Compound; Symmetry; Method; Remark; E_AFM − EFM (RPA) [meV per magnetic atom]
F3 Li1 O1 V1; No. 4; the RPA on the spins' coupling (on r2SCAN+U's orbitals); too small to rank the orders; 0.0